DFT results

* AgRbBrI (R3m, #160): GGA-PBE cell volume V (hexagonal axes) 433.4 Å³, number of atoms in the cell 12
* elemental bismuth (Bi) (P-3m1, #164): r²SCAN unit cell volume 80.42 Å³, number of atoms in the cell 2, volume per atom 40.21 Å³
* VMoC (I-4m2): GGA-PBE cell volume V (Z = 4) 143.9 Å³, volume per atom 11.99 Å³
* LiAlF4 (P-43m): PET-MAD-S 1.6 (machine-learned potential) unit cell volume 69.88 Å³, number of atoms in the cell 6
* PtBe2S3 (P-4m2, #115): HSE unit-cell volume (Z = 4) 378.0 Å³
* Pt5S3Se5Te2 (P3m1, #156): r2SCAN+D3(BJ) volume of the unit cell 316.8 Å³, number of formula units Z 1
* KMgBi (P4/nmm): PET-OMAD-S (machine-learned potential) unit-cell volume (6 atoms) 197.4 Å³
* Sn3Ba2S8 (C2/m, #12): r²SCAN cell volume 723.6 Å³, number of formula units Z 2
* In3CuAg4 (P3m1, #156): MACE-MPA-0 (machine-learned potential) cell volume 158.2 Å³, number of formula units Z 1
* ordered In0.5Al0.5SiO3 (Cc, #9): r²SCAN volume of the conventional unit cell (40 atoms) 708.4 Å³, volume per atom 17.71 Å³
* In2Ti6N (P-3m1, #164): r²SCAN cell volume 147.1 Å³, number of atoms in the cell 9, volume per atom 16.34 Å³
* Mo3Nb5 (P4/mmm, #123): HSE conventional cell volume 134.0 Å³, number of formula units Z 1
* CsRbAuH3 (P63/mmc): r²SCAN unit cell volume 289.4 Å³, number of atoms in the cell 12
* ordered Ta0.5Nb0.5C (P-6m2, #187): GGA-PBE cell volume 52.89 Å³, number of atoms in the cell 4
* CaLaCu4Ge4 (C2/m): GGA-PBE unit cell volume 362.7 Å³, number of formula units Z 2
* Cs3Rb2AuBiSb (R3m): GGA-PBEsol cell volume V (hexagonal axes, 24 atoms) 1022 Å³